crystal; space group; method; effective hole mass 16° away from the [11−1] direction [m_e]; effective mass of holes at 21° to the ac-plane normal [m_e]; effective hole mass 14° away from the [101] direction [m_e]
CoBO3; P-1, triclinic; r²SCAN+U; 1.7; 6.2; 15